Ba4PtO6 (R-3c), (10-11) surface, ending in Ba over O, from the bulk band edges
functional: HSE
E_vac − E_CBM: 0.73 eV